formula, space group, theory, unit cell volume (Z = 4) [Å³]
cubic Cs2SeBr6, No. 225, r2SCAN+rVV10, 1218